compound & symmetry & theory & electron mobility calculated with full electron–phonon matrix elements [cm²/Vs] \\
\hline
tetragonal NaCd$_{2}$InTe$_{4}$ & I$\bar{4}$2m, #121 & full matrix elements in PBEsol, on HSE06's bands & 640 \\